Formula; Space group; Theory; E_inv (HSE06, negative for inverted bands) [eV]; E_g (HSE06+SOC) [eV]; Topological bandgap E_g,topo (HSE06) [eV]
antimony telluride; #12; HSE06 with spin-orbit coupling; 0.65; 0.19; 0.00